With r2SCAN meta-GGA, we obtain for orthorhombic Ca2MgPt2 (space group Immm) a density of 7.50 g/cm³, an energy above competing phases of -11 meV/atom, a cohesive energy of 4.39 eV/atom and a states at Fermi level of 0.41 per eV per atom.
With r2SCAN meta-GGA, we obtain for hexagonal Zr3ZnAl3Ge2 (space group P-62m) a states at the Fermi level per eV per atom of its element (Zr 4d) of 1.30, a states at the Fermi level per eV per atom of its element (Zn 3d) of 0.020, a states at the Fermi level per eV per atom of its element (Al 3p) of 0.17, a states at the Fermi level per eV per atom of its element (Ge 4s) of 0.005 and a states at the Fermi level per eV per atom of its element (Ge 4p) of 0.080.
Calculations on rhombohedral Ba2Mg7(0001) surface (space group R-3m) with r2SCAN meta-GGA yield a work function of 2.29 eV.
Calculations on orthorhombic Ca2Al3 (space group Immm) with DFT (PBEsol) yield a formation energy of -0.23 eV/atom.
With r2SCAN meta-GGA, we obtain for hexagonal ZrFe6Ge6 (space group P6/mmm) a colour CIELAB (L*) of 77, a colour CIELAB (a*) of 0.00, a colour CIELAB (b*) of 4 and a colour CIELAB (C*) of 4.
Calculations on a W(110) coating on Ga2O3(100) (β-gallia type) with r²SCAN+rVV10 (remark: this method failed a lab check: a work of adhesion's change between two substrates) yield a work of separation of 1.90 J/m², a work of adhesion (at most twice the metal's surface energy) of 1.90 J/m² and a contact angle of 121 degrees.
Calculations on orthorhombic NbNiB2 (space group Pnma) with r2SCAN meta-GGA yield a resistivity times mean free path along worst axis of 48.2 ×10⁻¹⁶ Ω m².
With r²SCAN+rVV10, we obtain for monoclinic Cs2PbPuSe4 (space group P2/m) an electrons per atom (filled shells, Pu 5f) of 5.1, a band centre from the valence band top (filled shells, Pu 5f) of -1.43 eV, an electrons per atom (filled shells, Se 4p) of 4.7 and a band centre from the valence band top (filled shells, Se 4p) of -1.79 eV.
With r2SCAN meta-GGA, we obtain for hexagonal Ca2MgCu3 (space group P63/mmc) a volume of 19.4 Å³/atom.
With r²SCAN+rVV10, we obtain for KYS2(10-14) [R-3m] deposited on RbLuS2(10-14) [R-3m] a work of separation of 1.07 J/m², a shortest distance across of 2.72 Å and an interface dipole of 0.116 eV.
Calculations on the Co_Zn defect in monoclinic ordered ZnSiAs1.5P0.5 (space group C2) with r²SCAN with HSE06 band edges yield a transition level above valence band (0/-1) of 1.17 eV and a transition level below conduction band (0/-1) of 0.62 eV.
Calculations on hexagonal Sr3InN3 (space group P63/m) with HSE06 hybrid DFT yield an electronic permittivity of 5.92, a refractive index of 2.43, a birefringence of 0.361, a reflectance below the gap of 0.174 and an electronic polarisability of 21.2 Å³ per formula unit.
Calculations on orthorhombic ordered Zr0.5Ti0.5Co (space group Cmcm) with r2SCAN meta-GGA yield a site moments (Zr) of -0.18 μB, a site moments (Ti) of -0.30 μB and a site moments (Co) of 1.46 μB.
With HSE06 hybrid DFT, we obtain for monoclinic Rb2ScSbTe4 (space group P2/m) a volume of 35.8 Å³/atom.
With r2SCAN meta-GGA, we obtain for orthorhombic BaCuTe2O7 (space group Ama2) a density of 6.09 g/cm³, an energy above competing phases of -22 meV/atom and a cohesive energy of 4.30 eV/atom.
Calculations on tetragonal Rb2CoF4 (space group I4/mmm) with r²SCAN+U yield an elastic constant (C11) of 87.9 GPa, an elastic constant (C12) of 29.9 GPa, an elastic constant (C13) of 27.3 GPa, an elastic constant (C33) of 80.6 GPa, an elastic constant (C44) of 12.3 GPa and an elastic constant (C66) of 27.9 GPa.
Calculations on cubic Co21Ga2B6(111) surface (space group Fm-3m) (terminated by Co over Ga) with r2SCAN meta-GGA yield a work function of 4.78 eV.
With r2SCAN meta-GGA, we obtain for hexagonal Zr3Co3Ge3H2 (space group P-62m) a net magnetic moment of 0.00 μB/atom.
With HSE06 + SOC, we obtain for electron transport in cubic Zn4P6ON12 (space group I-43m) a Seebeck coefficient at 600 K (doping 1e+18 per cm³) of -660 μV/K, a Seebeck coefficient at 600 K (doping 1e+19 per cm³) of -462 μV/K, a Seebeck coefficient at 600 K (doping 1e+20 per cm³) of -267 μV/K and a Seebeck coefficient at 600 K (doping 1e+21 per cm³) of -87 μV/K.
With Meep, on r²SCAN+U with the gap of HSE06, we obtain for MnV2O5 (space group Cmcm) a wire-grid extinction ratio at 193 nm of 36.4 dB and a wire-grid transmittance at 193 nm of 29 %.
Calculations on monoclinic Ba5Zn2(BO3)4F2 (space group C2/c) with r2SCAN meta-GGA yield a static dielectric constant of 10.5.
With r2SCAN meta-GGA, we obtain for orthorhombic CeAcVN4 (space group Cmcm) a states at the Fermi level of 0.066 per eV per atom.
With r2SCAN meta-GGA, we obtain for AgSiP (space group R3m) an electron Frohlich coupling of 0.043, an electron polaron binding of 1.3 meV, an electron polaron mass of 0.18 m_e, a hole Frohlich coupling of 0.085, a hole polaron binding of 2.5 meV and a hole polaron mass of 0.37 m_e.
Calculations on monoclinic indium monosulfide (space group C2/m) (at 600 K) with r²SCAN+rVV10 yield a median speed (heat carriers along the best direction) of 2.1 km/s and a median lifetime (heat carriers along the best direction) of 6.6 ps.